Computed values

ZnPd2Cu [Fm-3m], biaxially strained by +0.8% in the (110) plane
functional: PBEsol
density of states within about 0.2 eV of the Fermi level: 0.175 states/eV per atom
mean Fermi velocity: 9.472 10⁵ m/s
energy relative to the unstrained cell: 1.608 meV/atom
mean in-plane stress, positive in tension: 2.356 GPa

FeIr2Cd3 [P4/mmm]
functional: HISS
remark: not the ground state
density of states within about 0.2 eV of the Fermi level: 0.199 states/eV per atom
spin polarisation near the Fermi level: 5.83 %
largest spin moment on one atom: 3.478 μB

Cu2ZnGaTe4 [I-4]
functional: HSE06
density of states within about 0.2 eV of the Fermi level: 0.401 states/eV per atom

Sr2Pd3In [R-3m], on the lattice of Ca2Pd3In
functional: HSE06
density of states within about 0.2 eV of the Fermi level: 0.346 states/eV per atom

Sr2Ni2OSe2F2 [I4/mmm], P = 12 GPa
functional: r2SCAN-L
density of states within about 0.2 eV of the Fermi level: 0.515 states/eV per atom

Hg3PbTe4 [Pm-3m]
functional: TM
density of states within about 0.2 eV of the Fermi level: 0.485 states/eV per atom

Y2Ag2In3 [C2/m]
functional: HSE06
density of states within about 0.2 eV of the Fermi level: 0.346 states/eV per atom

Ag4Zn2InGa [Cmmm], under uniaxial strain of +1.5% in the [001] direction
functional: rMS-RPBEl
remark: doubtful: it relaxed to a cell whose proportions differ from the given one's by over 8%
density of states within about 0.2 eV of the Fermi level: 0.257 states/eV per atom
energy relative to the unstrained cell: -0.698 meV/atom
uniaxial stress, positive in tension: -0.361 GPa

WCr2, thin (001)-oriented layer, around 13 angstroms thick, outermost chromium swapped out for manganese
functional: r2SCAN
density of states within about 0.2 eV of the Fermi level: 0.692 states/eV per atom

NbW [Fd-3m]
functional: optPBE-vdW
density of states within about 0.2 eV of the Fermi level: 0.656 states/eV per atom
mean Fermi velocity: 7.314 10⁵ m/s

Heusler ZrRu2Sn, biaxially strained by +0.5% in the (001) plane
functional: PBEsol
density of states within about 0.2 eV of the Fermi level: 0.110 states/eV per atom
energy relative to the unstrained cell: 0.986 meV/atom
mean in-plane stress, positive in tension: 1.925 GPa

LaPdZnGe2 [I-4m2], biaxially strained by -1% in the (110) plane
functional: MS2
density of states within about 0.2 eV of the Fermi level: 0.249 states/eV per atom

HfPd8 [I4/mmm]
functional: PBEsol
density of states within about 0.2 eV of the Fermi level: 0.946 states/eV per atom

Hf3TiCN3 [Amm2]
functional: LDA
density of states within about 0.2 eV of the Fermi level: 0.308 states/eV per atom

Ti4NiGaN2 [P-6m2]
functional: LDA
density of states within about 0.2 eV of the Fermi level: 0.746 states/eV per atom

AgAl4 [R-3m], under uniaxial strain of -2% in the [11-20] direction
functional: HSE06
density of states within about 0.2 eV of the Fermi level: 0.250 states/eV per atom
energy relative to the unstrained cell: 3.320 meV/atom
uniaxial stress, positive in tension: -2.569 GPa